{"formula": "vacancy-ordered double perovskite Rb2TeCl6", "case": "neutral chlorine self-interstitial (Cl_{i}), 36-atom cell, μi = μi(pure element)", "xc": "PBE", "formation energy [eV]": 1.19}
{"formula": "cubic Ti3AuN", "sg": "No. 221", "xc": "PBEsol", "average volume per atom [Å³/atom]": 13.7}
{"formula": "orthorhombic KHgCl3", "sg": "No. 62", "xc": "r2SCAN+rVV10", "net spin moment [μ_B/atom]": 0.00}
{"formula": "fluorite-type AuGa2", "case": "[001] axis strained by +2.4%, remaining dimensions unchanged", "xc": "WC", "N(E) within ~0.2 eV of EF [states/eV per atom]": 0.318, "mean carrier speed at the Fermi energy [10⁵ m/s]": 11.26, "strain energy [meV/atom]": 3.552, "σ (uniaxial, tension positive) [GPa]": 2.318}